{"formula": "fluorite-type Sn2Pt", "xc": "DFT-PBEsol", "conventional cell volume [Å³]": 269.9, "number of formula units Z": 4}
{"formula": "MoYN3", "sg": "#11", "xc": "AM05", "conventional cell volume [Å³]": 151.1, "number of formula units Z": 2}
{"formula": "Hg4Cd3ZnMg4", "sg": "#215", "xc": "DFT (r2SCAN)", "conventional cell volume [Å³]": 281.9, "number of formula units Z": 1}
{"formula": "ZnCdSi2P4", "sg": "#82", "xc": "hybrid DFT (HSE06)", "conventional cell volume [Å³]": 322.4, "number of atoms in the cell": 16, "volume per atom [Å³]": 20.15}
{"formula": "AlZr4Mg3", "sg": "#123", "xc": "DFT (r2SCAN)", "conventional cell volume [Å³]": 169.3, "number of formula units Z": 1, "volume per atom [Å³]": 21.16}
{"formula": "HfSiO4", "sg": "R-3m", "xc": "MACE-MPA-0 (machine-learned potential)", "conventional cell volume (hexagonal axes) [Å³]": 843.3, "number of atoms in the cell": 36}
{"formula": "TaSbS5", "sg": "#63", "xc": "SevenNet-0 (machine-learned potential)", "conventional cell volume [Å³]": 966.0, "number of atoms in the cell": 28, "volume per atom [Å³]": 34.50}
{"formula": "Pt10Bi7O24", "sg": "#1", "xc": "DFT-PBEsol", "conventional cell volume (41 atoms) [Å³]": 531.8}
{"formula": "Ga4Pt2CaSr", "sg": "#38", "xc": "DFT (r2SCAN)", "conventional cell volume [Å³]": 328.8, "number of formula units Z": 2}
{"formula": "cubic aluminum antimonide", "xc": "optB88-vdW", "conventional cell volume (Z = 4) [Å³]": 242.7, "volume per atom [Å³]": 30.33}
{"formula": "AlMo", "sg": "R-3m", "xc": "hybrid DFT (HSE06)", "conventional cell volume (hexagonal axes, 6 atoms) [Å³]": 91.95}
{"formula": "HfPbGe2O8", "sg": "Cmmm", "xc": "DFT (LDA)", "conventional cell volume (Z = 2) [Å³]": 265.0}